First-principles data

| Crystal | Symmetry | Functional | Result |
|---|---|---|---|
| orthorhombic CoGa₃ | Pnma, #62 | r2SCAN meta-GGA | states at the Fermi level per eV per atom of its element (Co 3d) 0.81; states at the Fermi level per eV per atom of its element (Ga 4s) 0.045; states at the Fermi level per eV per atom of its element (Ga 4p) 0.23 |
| monoclinic Zr₃MnGa₃ | C2/m, #12 | r2SCAN meta-GGA | states at the Fermi level per eV per atom of its element (Zr 4d) 0.71; states at the Fermi level per eV per atom of its element (Mn 3d) 0.46; states at the Fermi level per eV per atom of its element (Ga 4s) 0.009; states at the Fermi level per eV per atom of its element (Ga 4p) 0.16 |
| triclinic Pd₄Au₂Sn | P1, #1 | r2SCAN meta-GGA | states at the Fermi level per eV per atom of its element (Pd 4d) 0.27; states at the Fermi level per eV per atom of its element (Au 5d) 0.10; states at the Fermi level per eV per atom of its element (Sn 5s) 0.096; states at the Fermi level per eV per atom of its element (Sn 5p) 0.31 |
| tetragonal La₈Ti | I4/mmm, #139 | r2SCAN meta-GGA | states at the Fermi level per eV per atom of its element (La 5d) 1.03; states at the Fermi level per eV per atom of its element (La 4f) 0.12; states at the Fermi level per eV per atom of its element (Ti 3d) 1.01 |
| tetragonal Cu₂Au₆Ga | P4₂/mnm, #136 | r2SCAN meta-GGA | states at the Fermi level per eV per atom of its element (Cu 3d) 0.12; states at the Fermi level per eV per atom of its element (Au 5d) 0.095; states at the Fermi level per eV per atom of its element (Ga 4s) 0.12; states at the Fermi level per eV per atom of its element (Ga 4p) 0.47 |
| rhombohedral BaNi₂In | R-3m, #166 | r2SCAN meta-GGA | states at the Fermi level per eV per atom of its element (Ba 5d) 0.32; states at the Fermi level per eV per atom of its element (Ni 3d) 0.61; states at the Fermi level per eV per atom of its element (In 5s) 0.029; states at the Fermi level per eV per atom of its element (In 5p) 0.51 |
| cubic ScRhCuSn | F-43m, #216 | r2SCAN meta-GGA | states at the Fermi level per eV per atom of its element (Sc 3d) 0.65; states at the Fermi level per eV per atom of its element (Rh 4d) 0.47; states at the Fermi level per eV per atom of its element (Cu 3d) 0.15; states at the Fermi level per eV per atom of its element (Sn 5s) 0.033; states at the Fermi level per eV per atom of its element (Sn 5p) 0.43 |
| CoRh9Ir2 | P4/mmm | r2SCAN meta-GGA | states at the Fermi level per eV per atom of its element (Co 3d) 0.71; states at the Fermi level per eV per atom of its element (Rh 4d) 0.93; states at the Fermi level per eV per atom of its element (Ir 5d) 1.06 |
| cubic Mg₄PdAg | F-43m, #216 | r2SCAN meta-GGA | states at the Fermi level per eV per atom of its element (Pd 4d) 0.13; states at the Fermi level per eV per atom of its element (Ag 4d) 0.032 |
| orthorhombic Y₃BC₃ | Cmcm, #63 | r2SCAN meta-GGA | states at the Fermi level per eV per atom of its element (Y 4d) 0.13; states at the Fermi level per eV per atom of its element (B 2p) 0.007; states at the Fermi level per eV per atom of its element (C 2p) 0.079 |
| tetragonal Sc₄PdIn₃ | P4/mmm, #123 | r2SCAN meta-GGA | states at the Fermi level per eV per atom of its element (Sc 3d) 0.89; states at the Fermi level per eV per atom of its element (Pd 4d) 0.19; states at the Fermi level per eV per atom of its element (In 5s) 0.021; states at the Fermi level per eV per atom of its element (In 5p) 0.25 |
| tetragonal Sc₂Co₅NiB₂ | P4/mbm, #127 | r2SCAN meta-GGA | states at the Fermi level per eV per atom of its element (Sc 3d) 0.28; states at the Fermi level per eV per atom of its element (Co 3d) 0.46; states at the Fermi level per eV per atom of its element (Ni 3d) 1.06; states at the Fermi level per eV per atom of its element (B 2p) 0.13 |